DFT results

PuCs2O2Cl4 (No. 12) | PET-OMat-S (machine-learned potential) | unit cell volume (Z = 2) 587.6 Å³